DFT (r2SCAN) run on Rh4Pd6ZnSi5 (Pm) finished: ρ = 9.35 g/cm3, crystal binding energy relative to isolated atoms = 5.11 eV/atom, density of states at the Fermi level = 0.244 per eV per atom